DFT results

When tetragonal ZrTi₂Ir₃ (space group P4/mmm) is calculated with r2SCAN, the interband ε2 (0.5 eV) is 61, the interband ε2 (0.75 eV) is 49, the interband ε2 (1 eV) is 41, the interband ε2 (1.25 eV) is 27, the interband ε2 (1.5 eV) is 25 and the interband ε2 (2 eV) is 35.
We ran r2SCAN on orthorhombic BaNi₂Al₃ (space group Cmcm) and found that its interband ε2 (0.5 eV) is 70, its interband ε2 (0.75 eV) is 48, its interband ε2 (1 eV) is 39, its interband ε2 (1.25 eV) is 26, its interband ε2 (1.5 eV) is 19 and its interband ε2 (2 eV) is 15.